Calculated properties

formula & symmetry & theory & result \\
\hline
Ba6PdAg2Au & P21/c & r2SCAN & ρ × λ (worst axis) 60.2 ×10⁻¹⁶ Ω m² \\
Tb2InGe2 & P4/mbm & r2SCAN & ρ × λ (worst axis) 23.3 ×10⁻¹⁶ Ω m² \\
NiRh4Ir4 & I4/mmm & r2SCAN & ρ × λ (worst axis) 7.53 ×10⁻¹⁶ Ω m² \\
Sc6AsP3S2 & C2/m & r2SCAN & ρ × λ (worst axis) 20.7 ×10⁻¹⁶ Ω m² \\
NbPd2Te3 & P21/m & r²SCAN+rVV10 & ρ × λ (worst axis) 117 ×10⁻¹⁶ Ω m² \\
Rh4PdBe5 & P4/mmm & r2SCAN & ρ × λ (worst axis) 12.0 ×10⁻¹⁶ Ω m² \\
MnRhAu2 & P4/mmm & r2SCAN & ρ × λ (worst axis) 12.6 ×10⁻¹⁶ Ω m² \\
Ni3In & I4/mmm & r2SCAN & ρ × λ (worst axis) 17.4 ×10⁻¹⁶ Ω m² \\
CrNi12Zn3 & P4/mmm & r2SCAN & ρ × λ (worst axis) 22.2 ×10⁻¹⁶ Ω m²; transport spin polarization Pt 22 % \\
ordered YPt2Ga0.5Al1.5 & P-4m2 & r2SCAN & ρ × λ (worst axis) 37.9 ×10⁻¹⁶ Ω m² \\
La2Ni4PdAs3 & P-4m2 & r2SCAN & ρ × λ (worst axis) 47.5 ×10⁻¹⁶ Ω m² \\
MoZn3 & P63/mmc & r2SCAN & ρ × λ (worst axis) 79.2 ×10⁻¹⁶ Ω m² \\
Ba2CuAu3Sb4 & P-4m2 & r²SCAN+rVV10 & ρ × λ (worst axis) 60.6 ×10⁻¹⁶ Ω m² \\
Sc4Pt3Sn & R-3m & r2SCAN & ρ × λ (worst axis) 19.4 ×10⁻¹⁶ Ω m² \\
Zr3C2O & C2/m & r2SCAN & ρ × λ (worst axis) 16.3 ×10⁻¹⁶ Ω m² \\
Y4Pt2O & P21/m & r2SCAN & ρ × λ (worst axis) 40.5 ×10⁻¹⁶ Ω m² \\